{"formula": "CaLiO4V", "sg": "I212121, #24", "xc": "r2SCAN meta-GGA", "unit cell volume [Å³]": 339.4, "number of formula units Z": 4, "volume per atom [Å³]": 12.12}